[r2SCAN meta-GGA] ScNi2IrB (P4/mmm): logarithmic derivative of the magnetic moment with respect to volume = 3.95, B = 195 GPa
[r2SCAN meta-GGA] monoclinic CeCuLiS3 (P2_1/m, no. 11): Vzz at the Li nucleus = -0.04 ×10²¹ V/m², Li quadrupolar asymmetry parameter ηQ = 0.43, Li quadrupolar coupling magnitude = 0.038 MHz, position of the highest-frequency peak in the lithium NQR spectrum = 0.020 MHz, Vzz at the Cu nucleus = 0.25 ×10²¹ V/m², Cu quadrupolar asymmetry parameter ηQ = 0.83
[r2SCAN meta-GGA] rhombohedral KSe2V (R-3m, no. 166): NV (300 K) = 2.3e+20 per cm³, spacing between the uppermost valence band and the next one of like spin = 0.38 eV, energy offset to the valence-band maximum of the other spin channel = 0.31 eV
[r2SCAN meta-GGA] tetragonal AgLa5Si2 (I4/mcm, no. 140): Vzz at the Si nucleus = 2.32 ×10²¹ V/m², Si quadrupolar asymmetry parameter ηQ = 0.46
[r2SCAN meta-GGA] monoclinic CaHKO4Si (P2_1, no. 4): 2p orbital population per O atom (occupied states) = 5.2, barycentre of the filled part of the O 2p band referenced to the valence band edge Ev = -2.11 eV
[r2SCAN shifted to the HSE06 gap] spinel manganese thiochromite (Fd-3m, no. 227): direct contribution to the absorption coefficient at 589 nm = 0.00 per μm, η_max of an ideal 0.5 μm thick solar cell (direct transitions only) = 9.0 %
[r2SCAN meta-GGA] PdAl4Si (R-3m): Vzz at the Pd nucleus = 1.58 ×10²¹ V/m², Pd quadrupolar asymmetry parameter ηQ = 0.00, Pd quadrupolar coupling magnitude = 25.2 MHz, position of the highest-frequency peak in the palladium NQR spectrum = 7.55 MHz, Vzz at the Si nucleus = -1.86 ×10²¹ V/m², Si quadrupolar asymmetry parameter ηQ = 0.00
[r2SCAN meta-GGA] CaF2-type cobalt disilicide, dilute-limit Sb incorporation (remark: it replaces Si): enthalpy of dissolution per solute atom at saturation = 1.48 eV, volume change = 10.0 Å³ per solute atom
[r2SCAN+rVV10+SOC] trigonal PtSe6SnTi (P312, no. 149): theoretical Eg = 0.23 eV
[r2SCAN meta-GGA] löllingite (iron diarsenide), (101) slab, terminated by As over Fe, from the bulk band edges: surface EA = 4.52 eV
[r2SCAN+rVV10] trigonal Br6LiNaRe (P-31c, no. 163): average spin moment per Re atom including induced moments = 3 μ_B
[r2SCAN meta-GGA] tetragonal AgHfPd2 (P4/mmm, no. 123): elastic stiffness C11 = 208 GPa, elastic stiffness C12 = 165 GPa, elastic stiffness C13 = 105 GPa, elastic stiffness C33 = 255 GPa, elastic stiffness C44 = 63.8 GPa, elastic stiffness C66 = 101 GPa